NbPdB (Cmcm, orthorhombic) | DFT (r2SCAN) | single-crystal elastic constant C44 148 GPa | single-crystal elastic constant C55 196 GPa | single-crystal elastic constant C66 159 GPa
Ca4LaS5 (I4/mmm, tetragonal) | DFT (r2SCAN) | single-crystal elastic constant C11 121 GPa | single-crystal elastic constant C12 54.9 GPa | single-crystal elastic constant C13 24.0 GPa | single-crystal elastic constant C33 145 GPa | single-crystal elastic constant C44 33.8 GPa | single-crystal elastic constant C66 64.6 GPa
SrLaAgTe2S (Cmcm, orthorhombic) | r²SCAN+rVV10 | single-crystal elastic constant C11 81.8 GPa | single-crystal elastic constant C12 31.3 GPa | single-crystal elastic constant C13 27.9 GPa | single-crystal elastic constant C22 72.9 GPa | single-crystal elastic constant C23 30.4 GPa | single-crystal elastic constant C33 86.7 GPa
Ag2Mg(SeO3)2 (C2/m, monoclinic) | DFT (r2SCAN) (remark: elastically unstable) | single-crystal elastic constant C46 -11.4 GPa